Computed values

r2SCAN predicts that In3Te2 in R-3m has a unit-cell volume (hexagonal axes) of 464.1 Å³, a number of formula units Z of 3 and a volume per atom of 30.94 Å³. HISS predicts that AcCuF6 in C2/m has a unit cell volume of 201.2 Å³, a number of atoms in the cell of 16 and a volume per atom of 12.57 Å³. r2SCAN gives Ti4V5 in I4/mmm a cell volume (Z = 2) of 269.3 Å³ and a volume per atom of 14.96 Å³. rVV10 gives Ga2H2IBr3 in P3m1 a volume of the unit cell of 169.5 Å³ and a number of formula units Z of 1. rVV10 predicts that S8Sn3Zr in R-3m has a unit cell volume (hexagonal axes, Z = 3) of 861.8 Å³. r2SCAN gives Ga9LaNi2 in P6/mmm a cell volume of 207.1 Å³ and a number of formula units Z of 1. HSEsol gives Gd3OZr in P-4m2 a cell volume of 114.8 Å³, a number of formula units Z of 1 and a volume per atom of 22.97 Å³. rVV10 gives MoNb2S4Se4W in Pmm2 a unit cell volume (12 atoms) of 248.2 Å³. r2SCAN gives Al5Fe10Ta4Tb in I4/mmm a volume of the conventional unit cell of 555.6 Å³ and a number of atoms in the cell of 40. HSE06 gives Ba2BrH3 in P-3m1 a cell volume V of 130.8 Å³, a number of formula units Z of 1 and a volume per atom of 21.81 Å³. r2SCAN predicts that AsHf3N in Cmcm has a conventional cell volume (20 atoms) of 319.8 Å³ and a volume per atom of 15.99 Å³. PBE predicts that C3Co18Si4Sm2 in C2/m has a unit cell volume (54 atoms) of 623.7 Å³. r²SCAN+U+rVV10 gives Cl3KV in P6_3/mmc a volume of the unit cell of 243.4 Å³ and a number of atoms in the cell of 10. HSE06 gives Y3Ag2Ga in P4/mmm a unit-cell volume (6 atoms) of 142.5 Å³. PBE+D3(BJ) gives AuGaSSe in Pmm2 a volume of the conventional unit cell of 81.90 Å³ and a number of atoms in the cell of 4. HSE06 predicts that CsSScSe in R3m has a conventional cell volume (hexagonal axes, Z = 3) of 330.8 Å³.